DFT results

Ce1 Cs1 O7 Ta2 (space group P4/mmm, tetragonal); r2SCAN+U; electron DOS effective mass 1.2 m0; CB effective density of states at room temperature 3.5e+19 cm^-3; energy of the next same-spin conduction band above the lowest conduction band 0.19 eV; valence-band density-of-states effective mass 30 m0; hole effective density of states (Nv) at room temperature 4.1e+21 cm^-3; separation of the two highest valence bands in the VBM spin channel 1.51 eV
Al1 Cr3 Se8 V1 (space group R3m, rhombohedral); r2SCAN; V/N 22 Å3/atom
Ru3 Sb2 Zr2 (space group R3m, rhombohedral), electrons as charge carriers; HSE06 + SOC; Seebeck coefficient at 600 K and a carrier concentration of 1e+18 cm⁻³ -855 uV/K; Seebeck coefficient at 600 K and a carrier concentration of 1e+19 cm⁻³ -657 uV/K; Seebeck coefficient at 600 K and a carrier concentration of 1e+20 cm⁻³ -459 uV/K; Seebeck coefficient at 600 K and a carrier concentration of 1e+21 cm⁻³ -261 uV/K
Ca2CdZnSe2S2 (space group C2); r2SCAN; V/N 28 Å3/atom